Computed values

| crystal | symmetry | system | method | remark | result |
|---|---|---|---|---|---|
| largely disordered magnesium deposited on zirconia, interfacial oxygen 4.5 nm⁻² | - | - | r²SCAN with HSE06 band edges | a learned potential made the glass; doubtful | barrier height ΦBp 4.464 eV |
| orthorhombic MoRuSi | Pnma, no. 62 | - | HSE06 | doubtful: it includes the strain energy of another functional's geometry | formation enthalpy -0.47 eV atom⁻¹ |
| SnGe8C | Cm | - | HSE06 | - | density of states within about 0.4 eV of the Fermi energy 0.064 states/eV per atom |
| orthorhombic AuCoIn | Imma, no. 74 | - | r2SCAN | - | V/N 18.9 Å3/atom |
| tetragonal Cs2O2Zn | I4/mmm, no. 139 | - | PBEsol+D3(BJ) | - | V/N 23.9 Å3/atom |
| orthorhombic H2LiNSr2 | Pnma, no. 62 | - | r2SCAN | - | VB1–VB2 splitting 0.00 eV |
| orthorhombic Au14GaZn | Cmmm, no. 65 | - | r2SCAN | - | real dielectric function ε1(633 nm) -12; ε″(633 nm) 4.9 |
| rock-salt NdSb | - | - | r²SCAN+rVV10 | - | K0 62 GPa |
| La3As2O7Br | P42/mnm | - | HSE06 | - | calculated band gap 4.26 eV |
| Ni12Ga3Sn | P4/mmm | - | r2SCAN | - | worst-axis ρ0λ 21.6 ×10⁻¹⁶ Ω m²; spin polarization P of the electric current 16 % |
| triclinic Fe5Mg3Mo4O16 | P-1, no. 2 | - | r²SCAN+U | the magnetic order is undecided | maximum magnetic moment on an individual atom 3.76 μB; magnetization 0.37 T; ferromagnetic stabilization energy relative to the lowest competing magnetic order -218 meV per magnetic atom |
| monoclinic Al3Ge2Sc2 | C2/m, no. 12 | - | r2SCAN | - | elastic constant C11 196 GPa; elastic constant C12 54.2 GPa; elastic constant C13 37.2 GPa; elastic constant C22 174 GPa; elastic constant C23 66.0 GPa; elastic constant C33 164 GPa |
| P42/mnm MgSb2O6(001) on P42/mnm TiO2(100), fit 2 | - | - | r²SCAN+rVV10 | - | work of interfacial separation 1.15 J/m^2; shortest film–substrate distance 1.87 Å; interface dipole Δ -0.314 eV |
| monoclinic I6SnSr2 | C2/m, no. 12 | 2D form, 2L | rVV10 | - | CBM depth below vacuum 3.82 eV |
| AgIn(SeO4)2 | C2/m | holes | r²SCAN + SOC | The undoped crystal's own electrons and holes change the coefficient by 10 μV/K or more up to 10¹⁸ per cm³ at 900 K, and the second set's often at heavier doping and lower temperature too. Those values hang on the gap, and on giving electrons and holes the same relaxation time. r2SCAN usually makes a gap too narrow. HSE06 gives these bands a gap of 2.76 eV; The holes are so heavy that they may hop rather than move in bands, which the calculation assumes | Seebeck coefficient at 900 K and a carrier concentration of 1e+18 cm⁻³ 745 uV/K; Seebeck coefficient at 900 K and a carrier concentration of 1e+19 cm⁻³ 616 uV/K; Seebeck coefficient at 900 K and a carrier concentration of 1e+20 cm⁻³ 418 uV/K; Seebeck coefficient at 900 K and a carrier concentration of 1e+21 cm⁻³ 216 uV/K |
| orthorhombic In3SbTe2 | Immm, no. 71 | under 1.5 GPa pressure | PET-OMat-S (machine-learned potential) | - | V/N 29.4 Å3/atom |